DFT results

Formula & Symmetry & Functional & Remark & Bulk over shear modulus & Longitudinal sound speed [km/s] & Transverse sound speed [km/s] & Mean sound speed [km/s] & Debye temperature [K] & Minimum lattice thermal conductivity [W/(m K)] \\
\hline
Ba$_5$OSb$_2$Se & #123 & r2SCAN+rVV10 & - & 1.71 & 3.63 & 2.08 & 2.31 & 207 & 0.39 \\
Co$_3$Si$_2$Sr & #191 & r²SCAN & metallic, and in good metals electrons carry most of the heat & 1.65 & 6.49 & 3.76 & 4.17 & 512 & 1.3 \\